Simulation summary

Formula  Space group  Functional  Result
Ti3Mn2In  P4/mmm  r2SCAN meta-GGA  bulk modulus K 153 GPa
Fe3Co4Si  I4/mmm  r2SCAN meta-GGA  G-modulus 122 GPa; E-modulus 306 GPa